Computed values

BaCuScTeSe2 [Cmcm], holes | HSE06 + SOC | absolute Seebeck coefficient S(T = 300 K) at doping level N = 1e+18 cm⁻³: 398 uV/K | absolute Seebeck coefficient S(T = 300 K) at doping level N = 1e+19 cm⁻³: 210 uV/K | absolute Seebeck coefficient S(T = 300 K) at doping level N = 1e+20 cm⁻³: 77 uV/K | absolute Seebeck coefficient S(T = 300 K) at doping level N = 1e+21 cm⁻³: 24 uV/K
tetragonal Hg₄TeSeS₂ [I-42m], holes | r2SCAN + SOC (remark: The undoped crystal's own electrons and holes change the coefficient by 10 μV/K or more up to 10¹⁹ per cm³ at 300 K, up to 10²⁰ at 600 K and up to 10²⁰ at 900 K, and the second set's often at heavier doping and lower temperature too. Those values, of which some even have their sign reversed, hang on the gap, and on giving electrons and holes the same relaxation time. r2SCAN usually makes a gap too narrow) | absolute Seebeck coefficient S(T = 300 K) at doping level N = 1e+18 cm⁻³: -42 uV/K | absolute Seebeck coefficient S(T = 300 K) at doping level N = 1e+19 cm⁻³: 109 uV/K | absolute Seebeck coefficient S(T = 300 K) at doping level N = 1e+20 cm⁻³: 122 uV/K | absolute Seebeck coefficient S(T = 300 K) at doping level N = 1e+21 cm⁻³: 50 uV/K
monoclinic AgAlP₂Se₆ [C2], electrons | r2SCAN + SOC | absolute Seebeck coefficient S(T = 300 K) at doping level N = 1e+18 cm⁻³: -338 uV/K | absolute Seebeck coefficient S(T = 300 K) at doping level N = 1e+19 cm⁻³: -156 uV/K | absolute Seebeck coefficient S(T = 300 K) at doping level N = 1e+20 cm⁻³: -58 uV/K | absolute Seebeck coefficient S(T = 300 K) at doping level N = 1e+21 cm⁻³: -64 uV/K
trigonal Sr₃Se₂S [P-3m1], electrons | HSE06 + SOC | absolute Seebeck coefficient S(T = 300 K) at doping level N = 1e+18 cm⁻³: -489 uV/K | absolute Seebeck coefficient S(T = 300 K) at doping level N = 1e+19 cm⁻³: -293 uV/K | absolute Seebeck coefficient S(T = 300 K) at doping level N = 1e+20 cm⁻³: -120 uV/K | absolute Seebeck coefficient S(T = 300 K) at doping level N = 1e+21 cm⁻³: -30 uV/K
rhombohedral CaMg₃(CO₃)₄ [R32], holes | r2SCAN + SOC (remark: The holes are so heavy that they may hop rather than move in bands, which the calculation assumes) | absolute Seebeck coefficient S(T = 300 K) at doping level N = 1e+18 cm⁻³: 790 uV/K | absolute Seebeck coefficient S(T = 300 K) at doping level N = 1e+19 cm⁻³: 591 uV/K | absolute Seebeck coefficient S(T = 300 K) at doping level N = 1e+20 cm⁻³: 392 uV/K | absolute Seebeck coefficient S(T = 300 K) at doping level N = 1e+21 cm⁻³: 186 uV/K
orthorhombic Ga₂Al₄O₈(O₂) [Pnnm], electrons | r2SCAN + SOC | absolute Seebeck coefficient S(T = 300 K) at doping level N = 1e+18 cm⁻³: -578 uV/K | absolute Seebeck coefficient S(T = 300 K) at doping level N = 1e+19 cm⁻³: -381 uV/K | absolute Seebeck coefficient S(T = 300 K) at doping level N = 1e+20 cm⁻³: -195 uV/K | absolute Seebeck coefficient S(T = 300 K) at doping level N = 1e+21 cm⁻³: -62 uV/K
triclinic C₁₀H₁₂CdN₄O₄ [P-1], holes | HSE06 + SOC (remark: The holes are so heavy that they may hop rather than move in bands, which the calculation assumes) | absolute Seebeck coefficient S(T = 300 K) at doping level N = 1e+18 cm⁻³: 746 uV/K | absolute Seebeck coefficient S(T = 300 K) at doping level N = 1e+19 cm⁻³: 547 uV/K | absolute Seebeck coefficient S(T = 300 K) at doping level N = 1e+20 cm⁻³: 348 uV/K | absolute Seebeck coefficient S(T = 300 K) at doping level N = 1e+21 cm⁻³: 138 uV/K
tetragonal Zr₂NiRuBi₂ [I-42d], electrons | r2SCAN + SOC (remark: The undoped crystal's own electrons and holes change the coefficient by 10 μV/K or more up to 10¹⁸ per cm³ at 600 K and up to 10¹⁹ at 900 K, and the second set's often at heavier doping and lower temperature too. Those values hang on the gap, and on giving electrons and holes the same relaxation time. HSE06 gives these bands a gap of 0.67 eV) | absolute Seebeck coefficient S(T = 300 K) at doping level N = 1e+18 cm⁻³: -512 uV/K | absolute Seebeck coefficient S(T = 300 K) at doping level N = 1e+19 cm⁻³: -316 uV/K | absolute Seebeck coefficient S(T = 300 K) at doping level N = 1e+20 cm⁻³: -140 uV/K | absolute Seebeck coefficient S(T = 300 K) at doping level N = 1e+21 cm⁻³: -39 uV/K
orthorhombic MgCd₂Se₃ [Imm2], electrons | HSE06 + SOC | absolute Seebeck coefficient S(T = 300 K) at doping level N = 1e+18 cm⁻³: -256 uV/K | absolute Seebeck coefficient S(T = 300 K) at doping level N = 1e+19 cm⁻³: -95 uV/K | absolute Seebeck coefficient S(T = 300 K) at doping level N = 1e+20 cm⁻³: -25 uV/K
tetragonal Ba₂YNbO₆ [I4/m], electrons | r2SCAN + SOC | absolute Seebeck coefficient S(T = 300 K) at doping level N = 1e+18 cm⁻³: -665 uV/K | absolute Seebeck coefficient S(T = 300 K) at doping level N = 1e+19 cm⁻³: -467 uV/K | absolute Seebeck coefficient S(T = 300 K) at doping level N = 1e+20 cm⁻³: -271 uV/K | absolute Seebeck coefficient S(T = 300 K) at doping level N = 1e+21 cm⁻³: -94 uV/K
alpha-PbO₂ [Pbcn], electrons | r2SCAN + SOC (remark: The undoped crystal's own electrons and holes change the coefficient by 10 μV/K or more up to 10¹⁹ per cm³ at 300 K, up to 10¹⁹ at 600 K and up to 10²⁰ at 900 K, and the second set's often at heavier doping and lower temperature too. Those values hang on the overlap, and on giving electrons and holes the same relaxation time. r2SCAN can close a real gap) | absolute Seebeck coefficient S(T = 300 K) at doping level N = 1e+18 cm⁻³: -54 uV/K | absolute Seebeck coefficient S(T = 300 K) at doping level N = 1e+19 cm⁻³: -59 uV/K | absolute Seebeck coefficient S(T = 300 K) at doping level N = 1e+20 cm⁻³: -29 uV/K
tetragonal DyAgTe₂ [P-42₁m], electrons | r2SCAN + SOC (remark: The undoped crystal's own electrons and holes change the coefficient by 10 μV/K or more up to 10¹⁸ per cm³ at 900 K, and the second set's often at heavier doping and lower temperature too. Those values hang on the gap, and on giving electrons and holes the same relaxation time. r2SCAN usually makes a gap too narrow. In the DFT code and without spin-orbit coupling, HSE06 gives these bands a gap of 1.42 eV) | absolute Seebeck coefficient S(T = 300 K) at doping level N = 1e+18 cm⁻³: -455 uV/K | absolute Seebeck coefficient S(T = 300 K) at doping level N = 1e+19 cm⁻³: -266 uV/K | absolute Seebeck coefficient S(T = 300 K) at doping level N = 1e+20 cm⁻³: -128 uV/K | absolute Seebeck coefficient S(T = 300 K) at doping level N = 1e+21 cm⁻³: -48 uV/K
CoTaTe2 [P3m1], holes | r2SCAN + SOC (remark: The undoped crystal's own electrons and holes change the coefficient by 10 μV/K or more up to 10¹⁹ per cm³ at 600 K and up to 10²⁰ at 900 K, and the second set's often at heavier doping and lower temperature too. Those values hang on the gap, and on giving electrons and holes the same relaxation time. r2SCAN usually makes a gap too narrow. HSE06 gives these bands a gap of 0.70 eV) | absolute Seebeck coefficient S(T = 300 K) at doping level N = 1e+18 cm⁻³: 541 uV/K | absolute Seebeck coefficient S(T = 300 K) at doping level N = 1e+19 cm⁻³: 346 uV/K | absolute Seebeck coefficient S(T = 300 K) at doping level N = 1e+20 cm⁻³: 169 uV/K | absolute Seebeck coefficient S(T = 300 K) at doping level N = 1e+21 cm⁻³: 43 uV/K
monoclinic HfTi₂Pd₄As₄ [Pm], electrons | r2SCAN + SOC (remark: The undoped crystal's own electrons and holes change the coefficient by 10 μV/K or more up to 10²¹ per cm³ at 300 K, up to 10²¹ at 600 K and up to 10²¹ at 900 K, and the second set's often at heavier doping and lower temperature too. Those values, of which some even have their sign reversed, hang on the overlap, and on giving electrons and holes the same relaxation time. r2SCAN can close a real gap. HSE06 gives these bands no gap) | absolute Seebeck coefficient S(T = 300 K) at doping level N = 1e+18 cm⁻³: -4 uV/K | absolute Seebeck coefficient S(T = 300 K) at doping level N = 1e+19 cm⁻³: -5 uV/K | absolute Seebeck coefficient S(T = 300 K) at doping level N = 1e+20 cm⁻³: -13 uV/K | absolute Seebeck coefficient S(T = 300 K) at doping level N = 1e+21 cm⁻³: -38 uV/K
trigonal In₂TeO₆ [P321], holes | r2SCAN + SOC (remark: The holes are so heavy that they may hop rather than move in bands, which the calculation assumes) | absolute Seebeck coefficient S(T = 300 K) at doping level N = 1e+18 cm⁻³: 788 uV/K | absolute Seebeck coefficient S(T = 300 K) at doping level N = 1e+19 cm⁻³: 589 uV/K | absolute Seebeck coefficient S(T = 300 K) at doping level N = 1e+20 cm⁻³: 392 uV/K | absolute Seebeck coefficient S(T = 300 K) at doping level N = 1e+21 cm⁻³: 198 uV/K
triclinic GaPO₃S [P1], electrons | r2SCAN + SOC | absolute Seebeck coefficient S(T = 300 K) at doping level N = 1e+18 cm⁻³: -406 uV/K | absolute Seebeck coefficient S(T = 300 K) at doping level N = 1e+19 cm⁻³: -215 uV/K | absolute Seebeck coefficient S(T = 300 K) at doping level N = 1e+20 cm⁻³: -70 uV/K
tetragonal Ag₂MgGeO₄ [I-4], holes | HSE06 + SOC | absolute Seebeck coefficient S(T = 300 K) at doping level N = 1e+18 cm⁻³: 761 uV/K | absolute Seebeck coefficient S(T = 300 K) at doping level N = 1e+19 cm⁻³: 563 uV/K | absolute Seebeck coefficient S(T = 300 K) at doping level N = 1e+20 cm⁻³: 365 uV/K | absolute Seebeck coefficient S(T = 300 K) at doping level N = 1e+21 cm⁻³: 172 uV/K
cubic perovskite SrSnO₃, electrons | r2SCAN + SOC | absolute Seebeck coefficient S(T = 300 K) at doping level N = 1e+18 cm⁻³: -305 uV/K | absolute Seebeck coefficient S(T = 300 K) at doping level N = 1e+19 cm⁻³: -129 uV/K | absolute Seebeck coefficient S(T = 300 K) at doping level N = 1e+20 cm⁻³: -33 uV/K
InGeTaO6 [P-31c], electrons | r2SCAN + SOC | absolute Seebeck coefficient S(T = 300 K) at doping level N = 1e+18 cm⁻³: -382 uV/K | absolute Seebeck coefficient S(T = 300 K) at doping level N = 1e+19 cm⁻³: -194 uV/K | absolute Seebeck coefficient S(T = 300 K) at doping level N = 1e+20 cm⁻³: -69 uV/K | absolute Seebeck coefficient S(T = 300 K) at doping level N = 1e+21 cm⁻³: -51 uV/K
triclinic In₂SiS₃ [P-1], electrons | HSE06 + SOC | absolute Seebeck coefficient S(T = 300 K) at doping level N = 1e+18 cm⁻³: -503 uV/K | absolute Seebeck coefficient S(T = 300 K) at doping level N = 1e+19 cm⁻³: -307 uV/K | absolute Seebeck coefficient S(T = 300 K) at doping level N = 1e+20 cm⁻³: -128 uV/K | absolute Seebeck coefficient S(T = 300 K) at doping level N = 1e+21 cm⁻³: -37 uV/K
monoclinic CsAu₂F₇ [C2/c], holes | r2SCAN + SOC (remark: The holes are so heavy that they may hop rather than move in bands, which the calculation assumes) | absolute Seebeck coefficient S(T = 300 K) at doping level N = 1e+18 cm⁻³: 719 uV/K | absolute Seebeck coefficient S(T = 300 K) at doping level N = 1e+19 cm⁻³: 521 uV/K | absolute Seebeck coefficient S(T = 300 K) at doping level N = 1e+20 cm⁻³: 324 uV/K | absolute Seebeck coefficient S(T = 300 K) at doping level N = 1e+21 cm⁻³: 134 uV/K
CdTe [P6422], holes | HSE06 + SOC | absolute Seebeck coefficient S(T = 300 K) at doping level N = 1e+18 cm⁻³: 479 uV/K | absolute Seebeck coefficient S(T = 300 K) at doping level N = 1e+19 cm⁻³: 284 uV/K | absolute Seebeck coefficient S(T = 300 K) at doping level N = 1e+20 cm⁻³: 103 uV/K | absolute Seebeck coefficient S(T = 300 K) at doping level N = 1e+21 cm⁻³: 18 uV/K
monoclinic IrSbAs [P2₁/c], electrons | r2SCAN + SOC (remark: The undoped crystal's own electrons and holes change the coefficient by 10 μV/K or more up to 10¹⁹ per cm³ at 900 K, and the second set's often at heavier doping and lower temperature too. Those values hang on the gap, and on giving electrons and holes the same relaxation time. r2SCAN usually makes a gap too narrow. HSE06 gives these bands a gap of 1.22 eV) | absolute Seebeck coefficient S(T = 300 K) at doping level N = 1e+18 cm⁻³: -429 uV/K | absolute Seebeck coefficient S(T = 300 K) at doping level N = 1e+19 cm⁻³: -250 uV/K | absolute Seebeck coefficient S(T = 300 K) at doping level N = 1e+20 cm⁻³: -161 uV/K | absolute Seebeck coefficient S(T = 300 K) at doping level N = 1e+21 cm⁻³: -103 uV/K
trigonal SrAl₂Ge₂ [P-3m1], holes | r2SCAN + SOC (remark: The undoped crystal's own electrons and holes change the coefficient by 10 μV/K or more up to 10²⁰ per cm³ at 300 K, up to 10²⁰ at 600 K and up to 10²⁰ at 900 K, and the second set's often at heavier doping and lower temperature too. Those values, of which some even have their sign reversed, hang on the overlap, and on giving electrons and holes the same relaxation time. r2SCAN can close a real gap. HSE06 gives these bands no gap) | absolute Seebeck coefficient S(T = 300 K) at doping level N = 1e+18 cm⁻³: -54 uV/K | absolute Seebeck coefficient S(T = 300 K) at doping level N = 1e+19 cm⁻³: -51 uV/K | absolute Seebeck coefficient S(T = 300 K) at doping level N = 1e+20 cm⁻³: -1 uV/K | absolute Seebeck coefficient S(T = 300 K) at doping level N = 1e+21 cm⁻³: 30 uV/K
cubic HfO₂ [Fm-3m], electrons | r2SCAN + SOC | absolute Seebeck coefficient S(T = 300 K) at doping level N = 1e+18 cm⁻³: -578 uV/K | absolute Seebeck coefficient S(T = 300 K) at doping level N = 1e+19 cm⁻³: -381 uV/K | absolute Seebeck coefficient S(T = 300 K) at doping level N = 1e+20 cm⁻³: -194 uV/K | absolute Seebeck coefficient S(T = 300 K) at doping level N = 1e+21 cm⁻³: -74 uV/K
PdSO4 [C2/c], holes | r2SCAN + SOC (remark: The undoped crystal's own electrons and holes change the coefficient by 10 μV/K or more up to 10¹⁸ per cm³ at 900 K, and the second set's often at heavier doping and lower temperature too. Those values hang on the gap, and on giving electrons and holes the same relaxation time. r2SCAN usually makes a gap too narrow. HSE06 gives these bands a gap of 3.15 eV; The holes are so heavy that they may hop rather than move in bands, which the calculation assumes) | absolute Seebeck coefficient S(T = 300 K) at doping level N = 1e+18 cm⁻³: 770 uV/K | absolute Seebeck coefficient S(T = 300 K) at doping level N = 1e+19 cm⁻³: 572 uV/K | absolute Seebeck coefficient S(T = 300 K) at doping level N = 1e+20 cm⁻³: 375 uV/K | absolute Seebeck coefficient S(T = 300 K) at doping level N = 1e+21 cm⁻³: 184 uV/K
β-TeO₃, holes | r2SCAN + SOC | absolute Seebeck coefficient S(T = 300 K) at doping level N = 1e+18 cm⁻³: 758 uV/K | absolute Seebeck coefficient S(T = 300 K) at doping level N = 1e+19 cm⁻³: 560 uV/K | absolute Seebeck coefficient S(T = 300 K) at doping level N = 1e+20 cm⁻³: 362 uV/K | absolute Seebeck coefficient S(T = 300 K) at doping level N = 1e+21 cm⁻³: 167 uV/K
orthorhombic K₂SiAs₂ [Ibam], holes | r2SCAN + SOC | absolute Seebeck coefficient S(T = 300 K) at doping level N = 1e+18 cm⁻³: 558 uV/K | absolute Seebeck coefficient S(T = 300 K) at doping level N = 1e+19 cm⁻³: 362 uV/K | absolute Seebeck coefficient S(T = 300 K) at doping level N = 1e+20 cm⁻³: 182 uV/K | absolute Seebeck coefficient S(T = 300 K) at doping level N = 1e+21 cm⁻³: 60 uV/K
monoclinic SiTe₂ [P2₁/c], holes | HSE06 + SOC | absolute Seebeck coefficient S(T = 300 K) at doping level N = 1e+18 cm⁻³: 396 uV/K | absolute Seebeck coefficient S(T = 300 K) at doping level N = 1e+19 cm⁻³: 210 uV/K | absolute Seebeck coefficient S(T = 300 K) at doping level N = 1e+20 cm⁻³: 88 uV/K | absolute Seebeck coefficient S(T = 300 K) at doping level N = 1e+21 cm⁻³: 54 uV/K
monoclinic Ge₃As₂P [C2/m], holes | r2SCAN + SOC (remark: The undoped crystal's own electrons and holes change the coefficient by 10 μV/K or more up to 10¹⁸ per cm³ at 600 K and up to 10¹⁹ at 900 K, and the second set's often at heavier doping and lower temperature too. Those values hang on the gap, and on giving electrons and holes the same relaxation time. r2SCAN usually makes a gap too narrow. HSE06 gives these bands a gap of 0.98 eV) | absolute Seebeck coefficient S(T = 300 K) at doping level N = 1e+18 cm⁻³: 456 uV/K | absolute Seebeck coefficient S(T = 300 K) at doping level N = 1e+19 cm⁻³: 263 uV/K | absolute Seebeck coefficient S(T = 300 K) at doping level N = 1e+20 cm⁻³: 101 uV/K | absolute Seebeck coefficient S(T = 300 K) at doping level N = 1e+21 cm⁻³: 15 uV/K
monoclinic BiRuSe [P2₁/c], electrons | HSE06 + SOC | absolute Seebeck coefficient S(T = 300 K) at doping level N = 1e+18 cm⁻³: -506 uV/K | absolute Seebeck coefficient S(T = 300 K) at doping level N = 1e+19 cm⁻³: -309 uV/K | absolute Seebeck coefficient S(T = 300 K) at doping level N = 1e+20 cm⁻³: -127 uV/K | absolute Seebeck coefficient S(T = 300 K) at doping level N = 1e+21 cm⁻³: -48 uV/K
trigonal Cs₂PdC₂ [P-3m1], electrons | HSE06 + SOC | absolute Seebeck coefficient S(T = 300 K) at doping level N = 1e+18 cm⁻³: -556 uV/K | absolute Seebeck coefficient S(T = 300 K) at doping level N = 1e+19 cm⁻³: -364 uV/K | absolute Seebeck coefficient S(T = 300 K) at doping level N = 1e+20 cm⁻³: -196 uV/K | absolute Seebeck coefficient S(T = 300 K) at doping level N = 1e+21 cm⁻³: -68 uV/K